Calculated properties

With r2SCAN+rVV10 shifted to the HSE06 gap, we obtain for orthorhombic As1 Cu1 Rb2 in Cmcm, no. 63 a refractive index in the long-wavelength limit of 2.46, an ε_∞ of 6.07, a RI at 589 nm of 2.93, a long-wavelength birefringence of 0.322, a birefringence (λ = 589 nm) of 0.606 and a photon energy at which the direct absorption coefficient reaches 1 μm⁻¹ of 2.30 eV.

With r²SCAN, we obtain for orthorhombic Al1 Ca1 Rh1 in Pnma, no. 62 a volume-normalized absorption cross section of a small nanosphere in water (400–700 nm) of 19 μm²/μm³ and a volume-normalized absorption cross section of a small nanosphere in water (700–1350 nm) of 5.6 μm²/μm³.